RhPSe [P213] by r2SCAN => maximum thickness-shear electromechanical coupling coefficient k² 0.2 %, largest effective e_31 of a substrate-clamped film 0.19 C m⁻², energy-harvesting figure of merit FOM_max 0.2 GPa